* Ca2PtO4 (Pbam, no. 55): r²SCAN magnetic moment 0.00 μB/formula unit
* Na4GeNb2TeO12 (C2/m): r²SCAN net magnetic moment 0.00 μB/formula unit
* RbVS2O8 (C2/m): PBEsol (remark: another spin order may be lower) magnetic moment 2.00 μB/formula unit
* Rb2TlAuS2 (C2, no. 5): r2SCAN+rVV10 net magnetic moment 0.00 μB per formula unit
* RbCuCoO2 (P21): r2SCAN+U (remark: the magnetic order is undecided) magnetic moment 0.37 μB per formula unit
* FeOsRhGe (F-43m, no. 216): PBEsol (remark: another spin order may be lower) total magnetic moment 4.00 μB/formula unit
* RuCo (Cmmm, no. 65): r²SCAN (remark: doubtful: it relaxed to a cell whose proportions differ from the given one's by over 8%; another spin order may be lower) total spin moment per formula unit 3.57 μB
* NiAlW2O8 (P1, no. 1): r2SCAN+U net magnetic moment 0.00 μB/formula unit
* Cu2CoSn (Fm-3m, no. 225): AM05 (remark: not the ground state) total magnetic moment 0.96 μB per formula unit
* iron(II) oxide (P42/mmc, no. 131): r²SCAN (remark: not the ground state) total magnetic moment per formula unit 4.0 μB
* Mg2GaSbN4 (Pmn21): r2SCAN+rVV10 M_tot per f.u. 0.00 μ_B
* RbCu2In9 (P6/mmm): r2SCAN+rVV10 magnetic moment per formula unit 0.00 μB
* Ba2(O2)2·H2O (Fmm2): r²SCAN magnetic moment 0.00 μB per formula unit
* In2B (Immm): r²SCAN net moment 0.00 μB/formula unit
* Li6Ca3(BO3)4 (P312, no. 149): r²SCAN magnetic moment per formula unit 0.00 μB
* Tl2CrFI3 (Immm, no. 71): r²SCAN (remark: another spin order may be lower) magnetic moment per formula unit 4.00 μB